Computed values

Task: estimate the HSEsol+SOC result for a BaPtZn3(100) slab [No. 107] (6.6 Å thin film).
Answer: calculated band gap E_g 0.0 eV